| formula | space group | theory | remark | result |
|---|---|---|---|---|
| TiMnFeSb | No. 216 | r2SCAN + spin-orbit coupling | - | orbital moment μ_L of Ti for spins parallel to the a axis -0.012 μ_B; orbital moment μ_L of Mn for spins parallel to the a axis 0.031 μ_B; orbital moment μ_L of Fe for spins parallel to the a axis 0.058 μ_B; orbital moment μ_L of Sb for spins parallel to the a axis -0.004 μ_B |
| GaGeSe4 | No. 121 | r2SCAN+rVV10 | - | magnetic moment per atom 0.0 Bohr magnetons per atom |
| CaMgAu5 | No. 119 | DFT-r2SCAN | - | interband contribution to ε_2 at 0.5 eV 65; interband contribution to ε_2 at 0.75 eV 47; interband contribution to ε_2 at 1 eV 37; interband contribution to ε_2 at 1.25 eV 36; interband contribution to ε_2 at 1.5 eV 24; interband contribution to ε_2 at 2 eV 16 |
| melt-quenched amorphous hafnium tantalum oxide (Ta/(Hf+Ta) = 0.13) | - | r2SCAN+rVV10 | a learned potential made the glass | ρ 9.25 g cm⁻³ |
| SrCaAu2Al2 | P-3m1 | DFT-r2SCAN | - | electric field gradient V_zz at Sr -4.07 ×10²¹ V/m²; EFG asymmetry (Sr) 0.00; absolute value of the nuclear quadrupole coupling constant of strontium 30.0 MHz; frequency of the uppermost Sr NQR line 5.00 MHz; electric field gradient V_zz at Ca 0.22 ×10²¹ V/m²; EFG asymmetry (Ca) 0.00 |
| V2Ni2GeSi | No. 99 | MACE-MPA-0 (machine-learned potential) | - | lowest ω_opt(Γ) (< 0 if imaginary) 112.0 cm⁻¹ |
| Pd3Au2Sb2 | No. 12 | DFT-r2SCAN | - | Fermi-level density of states 0.23 per eV per atom |
| Zr2Si on a Si (001) substrate, with Se segregation | - | DFT-r2SCAN | - | interface energy E_int 0.45 J/m² |
| La2RhZn5 | No. 63 | DFT-r2SCAN | - | absorption cross section per unit volume of a small sphere in water from 400 to 700 nm 18 μm²/μm³; absorption cross section per unit volume of a small sphere in water from 700 to 1350 nm 3.9 μm²/μm³ |
| La2NiRuB2N2 | No. 115 | DFT-r2SCAN | - | Re ε_r at 633 nm wavelength 6.4; ε_2 at 633 nm 16 |
| CaScTiPt2 | No. 119 | DFT-r2SCAN | - | bulk modulus K 107 GPa |
| Ti4RuPd | No. 123 | MACE-MPA-0 (machine-learned potential) | - | lowest ω_opt(Γ) (< 0 if imaginary) 91.68 cm⁻¹ |